{"compound": "TiNbCN", "space_group": "P4/mmm", "method": "PBEsol", "lowest optical phonon at the zone centre (negative if imaginary) [cm⁻¹]": 235.4, "mean linear thermal expansion coefficient at 300 K [10⁻⁶/K]": 6.162, "thermal expansion coefficient across the c axis at 300 K [10⁻⁶/K]": 6.032, "thermal expansion coefficient along the c axis at 300 K [10⁻⁶/K]": 6.424, "mean Grüneisen parameter at 300 K": 1.879, "heat capacity at constant pressure at 300 K [J/(mol K)]": 75.36}
{"compound": "MgNiN(110) slab", "space_group": "P4/mmm", "system": "11.0 Å film", "method": "PBEsol+DMFT", "electronic heat capacity coefficient γ [mJ/(mol K²)]": 8.316}
{"compound": "SrZnZr2N4", "space_group": "Cmcm", "method": "r2SCAN", "vibrational entropy (50 K) [J/(mol K)]": 11.2, "vibrational entropy (100 K) [J/(mol K)]": 44.8, "vibrational entropy (200 K) [J/(mol K)]": 114.4, "vibrational entropy (298 K) [J/(mol K)]": 172.8, "vibrational entropy (600 K) [J/(mol K)]": 295.2, "vibrational entropy (1000 K) [J/(mol K)]": 392.8}
{"compound": "BaIn3Sn", "space_group": "Imm2", "method": "r2SCAN", "energy above hull [meV/atom]": 15, "cohesive energy [eV/atom]": 2.97, "states at Fermi level [per eV per atom]": 0.25, "unenhanced Sommerfeld coefficient [mJ/(mol K²)]": 2.90, "density [g/cm³]": 6.40, "formation energy with spin-orbit coupling [eV/atom]": -0.478}
{"compound": "IrIn3F", "space_group": "Cmmm", "method": "r2SCAN+rVV10", "energy above hull [meV/atom]": 131, "cohesive energy [eV/atom]": 4.11, "states at Fermi level [per eV per atom]": 0.29, "unenhanced Sommerfeld coefficient [mJ/(mol K²)]": 3.45, "density [g/cm³]": 6.98, "formation energy with spin-orbit coupling [eV/atom]": -0.813}
{"compound": "NiRh2Al3", "space_group": "P4/mmm", "method": "r2SCAN", "energy above hull [meV/atom]": 18, "cohesive energy [eV/atom]": 5.37, "states at Fermi level [per eV per atom]": 0.43, "unenhanced Sommerfeld coefficient [mJ/(mol K²)]": 6.06, "density [g/cm³]": 7.50}
{"compound": "ZrTi3Cu2Au6", "space_group": "I4mm", "method": "PBEsol+DMFT", "electronic heat capacity coefficient γ [mJ/(mol K²)]": 32.28}
{"compound": "Sr2Pd4GaAs3", "space_group": "P-4m2", "method": "r2SCAN", "energy above hull [meV/atom]": 66, "cohesive energy [eV/atom]": 3.97, "states at Fermi level [per eV per atom]": 0.56, "unenhanced Sommerfeld coefficient [mJ/(mol K²)]": 13.2, "density [g/cm³]": 7.51}
{"compound": "MnCo2Ga8", "space_group": "Cmmm", "method": "r2SCAN", "energy above hull [meV/atom]": 38, "cohesive energy [eV/atom]": 3.37, "states at Fermi level [per eV per atom]": 0.34, "unenhanced Sommerfeld coefficient [mJ/(mol K²)]": 8.8, "density [g/cm³]": 6.81}
{"compound": "Cr4Ir5Zn", "space_group": "P4/mmm", "method": "r2SCAN", "energy above hull [meV/atom]": 17, "cohesive energy [eV/atom]": 5.35, "states at Fermi level [per eV per atom]": 0.96, "unenhanced Sommerfeld coefficient [mJ/(mol K²)]": 22.6, "density [g/cm³]": 15.07, "formation energy with spin-orbit coupling [eV/atom]": -0.241}
{"compound": "Sr3V2Se7", "space_group": "I4/mmm", "method": "PBEsol+DMFT", "electronic heat capacity coefficient γ [mJ/(mol K²)]": 65.69}
{"compound": "YPt2Zn", "space_group": "R-3m", "method": "r2SCAN", "energy above hull [meV/atom]": 79, "cohesive energy [eV/atom]": 5.21, "states at Fermi level [per eV per atom]": 0.34, "unenhanced Sommerfeld coefficient [mJ/(mol K²)]": 3.16, "density [g/cm³]": 11.98, "formation energy with spin-orbit coupling [eV/atom]": -0.935}
{"compound": "TbCuS2", "space_group": "P2_1/c", "method": "r2SCAN", "vibrational entropy (50 K) [J/(mol K)]": 15.2, "vibrational entropy (100 K) [J/(mol K)]": 45.2, "vibrational entropy (200 K) [J/(mol K)]": 96.4, "vibrational entropy (298 K) [J/(mol K)]": 132.0, "vibrational entropy (600 K) [J/(mol K)]": 198.8, "vibrational entropy (1000 K) [J/(mol K)]": 249.2}
{"compound": "Y2CoAu", "space_group": "P4/mmm", "method": "r2SCAN", "energy above hull [meV/atom]": 35, "cohesive energy [eV/atom]": 4.62, "states at Fermi level [per eV per atom]": 0.50, "unenhanced Sommerfeld coefficient [mJ/(mol K²)]": 4.72, "density [g/cm³]": 8.44, "formation energy with spin-orbit coupling [eV/atom]": -0.538}
{"compound": "CaZnGa", "space_group": "P-6m2", "method": "r2SCAN", "energy above hull [meV/atom]": 23, "cohesive energy [eV/atom]": 2.60, "states at Fermi level [per eV per atom]": 0.38, "unenhanced Sommerfeld coefficient [mJ/(mol K²)]": 2.64, "density [g/cm³]": 4.59}
{"compound": "VFeGe", "space_group": "C2/m", "method": "r2SCAN", "energy above hull [meV/atom]": 103, "cohesive energy [eV/atom]": 4.56, "states at Fermi level [per eV per atom]": 0.60, "unenhanced Sommerfeld coefficient [mJ/(mol K²)]": 4.26, "density [g/cm³]": 7.68}
{"compound": "VWN2", "space_group": "P-62m", "method": "PBEsol+DMFT", "electronic heat capacity coefficient γ [mJ/(mol K²)]": 5.836}
{"compound": "Rb4CaPu3O8", "space_group": "R-3m", "method": "r2SCAN+U", "energy above hull [meV/atom]": 0.0, "states at Fermi level [per eV per atom]": 0.28, "unenhanced Sommerfeld coefficient [mJ/(mol K²)]": 10.4, "density [g/cm³]": 7.14, "states at Fermi level with spin-orbit coupling [per eV per atom]": 0.38}
{"compound": "La2MnPd9", "space_group": "P4/mmm", "method": "r2SCAN, quasi-harmonic to first order, at constant pressure, with the electrons' part, if any", "heat capacity at constant pressure at 300 K by r2SCAN [J/(mol K)]": 305}
{"compound": "AuP2", "space_group": "Cmmm", "method": "r2SCAN", "energy above hull [meV/atom]": 56, "cohesive energy [eV/atom]": 3.48, "states at Fermi level [per eV per atom]": 0.39, "unenhanced Sommerfeld coefficient [mJ/(mol K²)]": 2.73, "density [g/cm³]": 7.50, "formation energy with spin-orbit coupling [eV/atom]": -0.094}
{"compound": "Ca2NiCuGa", "space_group": "Imm2", "method": "r2SCAN", "energy above hull [meV/atom]": 17, "cohesive energy [eV/atom]": 3.42, "states at Fermi level [per eV per atom]": 0.56, "unenhanced Sommerfeld coefficient [mJ/(mol K²)]": 6.65, "density [g/cm³]": 4.54}
{"compound": "V12FeCo3", "space_group": "Pmmm", "method": "r2SCAN", "energy above hull [meV/atom]": 0.0, "cohesive energy [eV/atom]": 4.82, "states at Fermi level [per eV per atom]": 0.52, "unenhanced Sommerfeld coefficient [mJ/(mol K²)]": 19.7, "density [g/cm³]": 7.11}
{"compound": "La3Zn2Al", "space_group": "P-3m1", "method": "r2SCAN", "energy above hull [meV/atom]": 32, "cohesive energy [eV/atom]": 3.40, "states at Fermi level [per eV per atom]": 1.06, "unenhanced Sommerfeld coefficient [mJ/(mol K²)]": 14.94, "density [g/cm³]": 5.90}
{"compound": "co-substituted AgIn (Cu on 3/10 Ag sites, Sn on 3/10 In sites)", "method": "r2SCAN", "remark": "it fails the test of stability", "volume change on forming from the elements [%]": -2.26, "heat of formation [eV/atom]": 0.0199, "energy above competing phases [eV/atom]": 0.070}